1. Ba3ZnNb2O9 in P-3m1, partner: Pd(001), face: (0 1 1): r2SCAN work of adhesion to Pd(001) by r2SCAN 1.39 J/m²